DFT results

At the r2SCAN+rVV10 level, amorphous Al₀.₅Sc₀.₅O₁.₅ (remark: a learned potential made the glass) shows an electronic dielectric constant ε_el of 3.55 and a static dielectric constant ε_0 of 13.7.